## rhombohedral NiPtF6 in R-3
Boltzmann equation in r2SCAN results
remark: without scattering by spins
highest-to-lowest directional ratio of lattice thermal conductivity κ_l at room temperature obtained by solving the BTE with r2SCAN force constants: 1.46
lattice thermal conductivity along the least conductive direction at room temperature (BTE, r2SCAN): 10.59 W/(m·K)
r²SCAN-calculated mean κ_ph at room temperature: 12.22 W/(m·K)